Calculated properties

Na6Zn(SO4)4·2H2O (space group P-1) | DFT (r2SCAN) | enthalpy of formation -1.7 eV/atom